DFT results

According to r2SCAN, ZrP5 (No. 11) has an orbital-resolved DOS at EF for Zr 4d (eV⁻¹ per Zr atom) of 0.81 and an orbital-resolved DOS at EF for P 3p (eV⁻¹ per P atom) of 0.082.
According to r2SCAN, Ni6Cu5Ge (No. 71) has an orbital-resolved DOS at EF for Ni 3d (eV⁻¹ per Ni atom) of 0.79, an orbital-resolved DOS at EF for Cu 3d (eV⁻¹ per Cu atom) of 0.17, an orbital-resolved DOS at EF for Ge 4s (eV⁻¹ per Ge atom) of 0.067 and an orbital-resolved DOS at EF for Ge 4p (eV⁻¹ per Ge atom) of 0.22.
According to r2SCAN, CoNi3Rh2 (No. 12) has an orbital-resolved DOS at EF for Co 3d (eV⁻¹ per Co atom) of 1.18, an orbital-resolved DOS at EF for Ni 3d (eV⁻¹ per Ni atom) of 0.93 and an orbital-resolved DOS at EF for Rh 4d (eV⁻¹ per Rh atom) of 0.83.
At the r2SCAN level, Mo2RhPt5 (No. 38) shows an orbital-resolved DOS at EF for Mo 4d (eV⁻¹ per Mo atom) of 1.06, an orbital-resolved DOS at EF for Rh 4d (eV⁻¹ per Rh atom) of 0.74 and an orbital-resolved DOS at EF for Pt 5d (eV⁻¹ per Pt atom) of 0.38.
At the r2SCAN level, TiAu5Zn4 (No. 47) shows an orbital-resolved DOS at EF for Ti 3d (eV⁻¹ per Ti atom) of 1.21, an orbital-resolved DOS at EF for Au 5d (eV⁻¹ per Au atom) of 0.074 and an orbital-resolved DOS at EF for Zn 3d (eV⁻¹ per Zn atom) of 0.005.
At the r2SCAN level, La2AgGa (No. 225) shows an orbital-resolved DOS at EF for La 5d (eV⁻¹ per La atom) of 1.04, an orbital-resolved DOS at EF for La 4f (eV⁻¹ per La atom) of 0.082, an orbital-resolved DOS at EF for Ag 4d (eV⁻¹ per Ag atom) of 0.095, an orbital-resolved DOS at EF for Ga 4s (eV⁻¹ per Ga atom) of 0.032 and an orbital-resolved DOS at EF for Ga 4p (eV⁻¹ per Ga atom) of 0.63.
At the r2SCAN level, MnRuP (No. 62) shows an orbital-resolved DOS at EF for Mn 3d (eV⁻¹ per Mn atom) of 0.057, an orbital-resolved DOS at EF for Ru 4d (eV⁻¹ per Ru atom) of 0.067 and an orbital-resolved DOS at EF for P 3p (eV⁻¹ per P atom) of 0.024.
At the r2SCAN level, TiPt3Zn2 (No. 123) shows an orbital-resolved DOS at EF for Ti 3d (eV⁻¹ per Ti atom) of 0.94, an orbital-resolved DOS at EF for Pt 5d (eV⁻¹ per Pt atom) of 0.23 and an orbital-resolved DOS at EF for Zn 3d (eV⁻¹ per Zn atom) of 0.007.
According to r2SCAN, Mg2Pd5Sn (No. 55) has an orbital-resolved DOS at EF for Pd 4d (eV⁻¹ per Pd atom) of 0.12, an orbital-resolved DOS at EF for Sn 5s (eV⁻¹ per Sn atom) of 0.070 and an orbital-resolved DOS at EF for Sn 5p (eV⁻¹ per Sn atom) of 0.34.
According to r2SCAN, Au3Al (Pmmn) has an orbital-resolved DOS at EF for Au 5d (eV⁻¹ per Au atom) of 0.089 and an orbital-resolved DOS at EF for Al 3p (eV⁻¹ per Al atom) of 0.37.
At the r2SCAN level, ZrAgZn10 (No. 47) shows an orbital-resolved DOS at EF for Zr 4d (eV⁻¹ per Zr atom) of 1.13, an orbital-resolved DOS at EF for Ag 4d (eV⁻¹ per Ag atom) of 0.022 and an orbital-resolved DOS at EF for Zn 3d (eV⁻¹ per Zn atom) of 0.006.
At the r2SCAN level, Y2ScRhGa3Sn2 (Amm2) shows an orbital-resolved DOS at EF for Y 4d (eV⁻¹ per Y atom) of 0.48, an orbital-resolved DOS at EF for Sc 3d (eV⁻¹ per Sc atom) of 0.66, an orbital-resolved DOS at EF for Rh 4d (eV⁻¹ per Rh atom) of 0.50, an orbital-resolved DOS at EF for Ga 4s (eV⁻¹ per Ga atom) of 0.081, an orbital-resolved DOS at EF for Ga 4p (eV⁻¹ per Ga atom) of 0.16 and an orbital-resolved DOS at EF for Sn 5s (eV⁻¹ per Sn atom) of 0.037.
At the r2SCAN level, La8Zn2In (No. 12) shows an orbital-resolved DOS at EF for La 5d (eV⁻¹ per La atom) of 1.05, an orbital-resolved DOS at EF for La 4f (eV⁻¹ per La atom) of 0.11, an orbital-resolved DOS at EF for Zn 3d (eV⁻¹ per Zn atom) of 0.017, an orbital-resolved DOS at EF for In 5s (eV⁻¹ per In atom) of 0.031 and an orbital-resolved DOS at EF for In 5p (eV⁻¹ per In atom) of 0.40.
At the r²SCAN+rVV10 level, KAuPaTe4 (No. 11) shows an orbital-resolved DOS at EF for Au 5d (eV⁻¹ per Au atom) of 0.027, an orbital-resolved DOS at EF for Pa 6d (eV⁻¹ per Pa atom) of 0.055, an orbital-resolved DOS at EF for Pa 5f (eV⁻¹ per Pa atom) of 1.08, an orbital-resolved DOS at EF for Te 5s (eV⁻¹ per Te atom) of 0.004 and an orbital-resolved DOS at EF for Te 5p (eV⁻¹ per Te atom) of 0.079.
At the r²SCAN+rVV10 level, SrLaPd2Sb2 (No. 194) shows an orbital-resolved DOS at EF for Sr 4d (eV⁻¹ per Sr atom) of 0.14, an orbital-resolved DOS at EF for La 5d (eV⁻¹ per La atom) of 0.27, an orbital-resolved DOS at EF for La 4f (eV⁻¹ per La atom) of 0.047, an orbital-resolved DOS at EF for Pd 4d (eV⁻¹ per Pd atom) of 0.21, an orbital-resolved DOS at EF for Sb 5s (eV⁻¹ per Sb atom) of 0.011 and an orbital-resolved DOS at EF for Sb 5p (eV⁻¹ per Sb atom) of 0.34.
At the r2SCAN level, Ag4Te2S (C2/m) shows an orbital-resolved DOS at EF for Ag 4d (eV⁻¹ per Ag atom) of 0.038, an orbital-resolved DOS at EF for Te 5s (eV⁻¹ per Te atom) of 0.015, an orbital-resolved DOS at EF for Te 5p (eV⁻¹ per Te atom) of 0.34 and an orbital-resolved DOS at EF for S 3p (eV⁻¹ per S atom) of 0.12.
According to r²SCAN+rVV10, Sr2Pd3Bi3 (No. 71) has an orbital-resolved DOS at EF for Sr 4d (eV⁻¹ per Sr atom) of 0.20, an orbital-resolved DOS at EF for Pd 4d (eV⁻¹ per Pd atom) of 0.22, an orbital-resolved DOS at EF for Bi 6s (eV⁻¹ per Bi atom) of 0.028 and an orbital-resolved DOS at EF for Bi 6p (eV⁻¹ per Bi atom) of 0.36.
At the r2SCAN level, Zr4O (Pm-3m) shows an orbital-resolved DOS at EF for Zr 4d (eV⁻¹ per Zr atom) of 0.67 and an orbital-resolved DOS at EF for O 2p (eV⁻¹ per O atom) of 0.025.
At the r2SCAN level, Sc6Ge2BiTe3 (No. 12) shows an orbital-resolved DOS at EF for Sc 3d (eV⁻¹ per Sc atom) of 0.43, an orbital-resolved DOS at EF for Ge 4s (eV⁻¹ per Ge atom) of 0.001, an orbital-resolved DOS at EF for Ge 4p (eV⁻¹ per Ge atom) of 0.047, an orbital-resolved DOS at EF for Bi 6s (eV⁻¹ per Bi atom) of 0.001, an orbital-resolved DOS at EF for Bi 6p (eV⁻¹ per Bi atom) of 0.068 and an orbital-resolved DOS at EF for Te 5s (eV⁻¹ per Te atom) of 0.001.
According to r2SCAN, V2CrIrN (P4/mmm) has an orbital-resolved DOS at EF for V 3d (eV⁻¹ per V atom) of 0.90, an orbital-resolved DOS at EF for Cr 3d (eV⁻¹ per Cr atom) of 0.60, an orbital-resolved DOS at EF for Ir 5d (eV⁻¹ per Ir atom) of 0.43 and an orbital-resolved DOS at EF for N 2p (eV⁻¹ per N atom) of 0.066.
At the r2SCAN level, LaNiRhGaSn (No. 129) shows an orbital-resolved DOS at EF for Sn 5s (eV⁻¹ per Sn atom) of 0.055 and an orbital-resolved DOS at EF for Sn 5p (eV⁻¹ per Sn atom) of 0.42.
At the r²SCAN+rVV10 level, K3Ce3GeS8 (R-3m) shows an orbital-resolved DOS at EF for Ce 5d (eV⁻¹ per Ce atom) of 0.008, an orbital-resolved DOS at EF for Ce 4f (eV⁻¹ per Ce atom) of 4.56, an orbital-resolved DOS at EF for Ge 4s (eV⁻¹ per Ge atom) of 0.007, an orbital-resolved DOS at EF for Ge 4p (eV⁻¹ per Ge atom) of 0.002 and an orbital-resolved DOS at EF for S 3p (eV⁻¹ per S atom) of 0.006.
According to r2SCAN, Zr2Rh5Si3 (No. 36) has an orbital-resolved DOS at EF for Zr 4d (eV⁻¹ per Zr atom) of 0.55, an orbital-resolved DOS at EF for Rh 4d (eV⁻¹ per Rh atom) of 0.52 and an orbital-resolved DOS at EF for Si 3p (eV⁻¹ per Si atom) of 0.20.
At the r2SCAN level, Y4AsS3 (No. 221) shows an orbital-resolved DOS at EF for Y 4d (eV⁻¹ per Y atom) of 0.65, an orbital-resolved DOS at EF for As 4s (eV⁻¹ per As atom) of 0.004, an orbital-resolved DOS at EF for As 4p (eV⁻¹ per As atom) of 0.10 and an orbital-resolved DOS at EF for S 3p (eV⁻¹ per S atom) of 0.068.